Calculated properties

With r2SCAN+rVV10 with HSE06 band edges, we obtain for Se-site F in MoWSe4 (space group Cmm2, #35) (Wyckoff position 4e (0, 0.12, 0.33), at the chemical potential limit most favorable to the defect) an energy of defect formation with the Fermi level at the gap centre of 1.62 eV.
Calculations on HgMgLi2F6 (space group R3, #146) (+2% strain applied along the [0001] axis) with HSE06+BSE yield an electron–hole binding energy of the lowest direct excitonic state of 1.442 eV, a photon energy of the first optically allowed exciton resonance of 3.656 eV and a refractive index at λ = 589 nm from the Bethe–Salpeter equation of 1.635.
Calculations on I on Te's site in Cs2Te3 (space group Cmc21) (site 8b at 0.25 0.33 0.85, in the growth that favours it most) with r2SCAN+rVV10 with HSE06 band edges (remark: further charges may be stable) yield an energy of defect formation with the Fermi level at the gap centre of 0.47 eV.
With r2SCAN, we obtain for MgV2Pt9 (space group P4/mmm) a B_0 of 238 GPa.
With r2SCAN, we obtain for Al3CuRh2Zr2Hf (space group Amm2, #38) an unscreened free-carrier plasma energy ħω_p of 3.37 eV, an unscreened plasma energy (minimum over polarisation directions) of 1.70 eV, a lowest plasmon excitation energy of 16.53 eV, an α_s (opaque sample) of 41 %, a luminous transmittance of a 10 nm thick film of 18 % and a width of the photon-energy range with hyperbolic dispersion of 0.35 eV.
With HSE12s, we obtain for MoTl2O2S2 (space group C2/c, #15) a minimum optical phonon frequency ω_min at the Γ point (imaginary modes negative) of 21.39 1/cm.
With r2SCAN, we obtain for WHfSrO6 (space group P-31c, #163) an energy above the ground-state hull of 101 meV per atom, an E_coh per atom of 6.78 eV per atom, a crystal density of 6.93 g/cm3 and a formation energy with SOC of -3.085 eV per atom.
Calculations on SrPdPtO6 (space group P312) with r2SCAN shifted to the HSE06 gap yield a computed absorption onset relative to the band gap of 0.07 eV, a threshold energy for direct absorption of 10 per micrometer of 1.09 eV and an ideal solar cell efficiency for a 0.5 μm thick absorber with direct absorption only of 29.5 %.
Calculations on PuCeCl6 (space group P-6, #174) with r2SCAN+U yield an electron band mass of 15.00 m₀.
Calculations on W2Sc (space group P63/mmc, #194) with r2SCAN yield a C11 of 281 GPa, a C12 of 142 GPa, a C13 of 139 GPa, a C33 of 286 GPa and a C44 of 50.4 GPa.
With r2SCAN, we obtain for Bi2Cs3F9 (space group P321, #150) an electron band mass of 3.90 m₀.
Calculations on a (210)-oriented surface of Sr3NF3 (space group Pm-3m, #221) (outermost layer half a layer of SrF2, subsurface Sr2NF, from the bulk band edges) with r2SCAN yield a conduction band minimum below the vacuum level of 0.90 eV.
With r2SCAN, we obtain for a neutral vacancy on the Ca sublattice in Al14Ca11O32 (space group C2, #5) (2a position, fractional coordinates 0, 0, 0, calcium-rich environment) a Δμ_tot of 0.0 Bohr magnetons.
Calculations on Sr2SH2 (space group P-3m1, #164) with PBEsol yield a B_0 of 45 GPa.
Calculations on Ge4P5N3 (space group R3, #146) with PBEsol yield an electronic DOS in a window of about ±0.4 eV centered on the Fermi energy of 0.211 states/eV per atom and a maximum phonon frequency at Γ (simulation cell) of 706.9 1/cm.
Calculations on Co6Hf5Sc (space group Immm, #71) with r2SCAN yield an absolute local spin moment on Sc including SOC of 0.23 Bohr magnetons, an absolute local spin moment on Hf including SOC of 0.21 Bohr magnetons, an absolute local spin moment on Co including SOC of 1.37 Bohr magnetons and a total spin magnetic moment with spin-orbit coupling of 5.03 μB per formula unit.